Simulation summary

At the LAK level, cubic gallium(III) antimonide (uniaxially strained by -2% along [001]) shows a strain energy per atom of 2.779 meV atom⁻¹ and a uniaxial stress σ (positive in tension) of -1.468 GPa.
At the PET-OMat-S (machine-learned potential) level, InAlP2 (P-4m2) (-0.8% uniaxial strain along [110]) shows a strain energy per atom of 0.285 meV atom⁻¹ and a uniaxial stress σ (positive in tension) of -0.511 GPa.
At the PET-OMat-S (machine-learned potential) level, AlB$_{2}$N$_{3}$ (I-4m2) ((100) biaxial strain, ε = +1%) shows a strain energy per atom of 3.283 meV atom⁻¹ and an avg. in-plane stress (+ = tension) of 7.121 GPa.
At the PET-MAD-S 1.6 (machine-learned potential) level, CuAu-ordered Ga$_{0.5}$Al$_{0.5}$N ((001) biaxial strain, ε = +0.5%) shows a strain energy per atom of 0.482 meV atom⁻¹ and an avg. in-plane stress (+ = tension) of 1.406 GPa.
At the RPBE level, cubic aluminium phosphide ((001) biaxial strain, ε = +2%) shows a strain energy per atom of 6.347 meV atom⁻¹ and an avg. in-plane stress (+ = tension) of 2.371 GPa.
At the DFT-PBE level, a 2D form of HfZrO$_{3}$Te (-1% uniaxial strain along the shortest lattice vector) shows a strain energy per atom of 1.051 meV atom⁻¹ and a uniaxial membrane stress (negative in compression) of -1.423 N/m.
According to SevenNet-l3i5+D3(BJ) (machine-learned potential), InGaS$_{3}$ (R3c) ((0001) biaxial strain, ε = +3%) has a strain energy per atom of 18.26 meV atom⁻¹ and an avg. in-plane stress (+ = tension) of 4.553 GPa.
According to DFT (LDA), boron nitride (Fmm2) ((010)-plane biaxial strain: +1%, cell clamped out of plane) has a strain energy per atom of 6.019 meV atom⁻¹ and an avg. in-plane stress (+ = tension) of 10.72 GPa.